First-principles data

[r²SCAN] Ti3NbAs2 [Pmc21]: total spin moment per formula unit = 0.00 μB
[GGA-PBEsol] chromium orthoniobate [I4̄m2, #119]: total magnetic moment = 2.96 μB per formula unit
[r²SCAN] PtFeCo6 [Cmmm] (remark: another spin order may be lower): total magnetic moment = 14.64 μB/formula unit
[r²SCAN+rVV10] Al₄GeAs₂I₂ [C222₁, #20]: total magnetic moment per formula unit = 0.00 μB
[r²SCAN] ScAgH [P4/nmm, #129]: total magnetic moment per formula unit = 0.00 μB
[r²SCAN] TiMo₃N₄ [Pm3̄m, #221]: magnetic moment = 0.51 μB per formula unit
[r²SCAN+rVV10] SrSiN₂ [P2₁/c, #14]: magnetic moment = 0.00 μB/formula unit
[HSE] Cu₂MgGeSe₄ [I4̄, #82]: magnetic moment per formula unit = 0.00 μB
[GGA-PBEsol] YFeIn [C2/m, #12]: magnetic moment = 0.44 μB per formula unit
[rev-vdW-DF2] VPtTe4 [P2/m] (remark: other calculations of this phase find no net moment): total magnetic moment per formula unit = 1.56 Bohr magnetons
[r²SCAN] Cs₂CoO₄ [Pnma, #62]: total magnetic moment per formula unit = 0.00 Bohr magnetons
[r²SCAN] ZrCo4Al [F-43m]: total magnetic moment = 5.37 μB/formula unit
[r²SCAN+rVV10] ZrCBr [C2/m, #12]: magnetic moment per formula unit = 0.00 μB
[r²SCAN+U] TiRu₃O₆ [P6/mmm, #191] (remark: the magnetic order is undecided): total magnetic moment = 0.00 μB/formula unit
[r²SCAN] KFeRhSe3 [P-1]: magnetic moment = 0.00 μB per formula unit
[r²SCAN+rVV10] RaSnSe₂S [Pnma, #62]: net moment per formula unit = 0.00 μB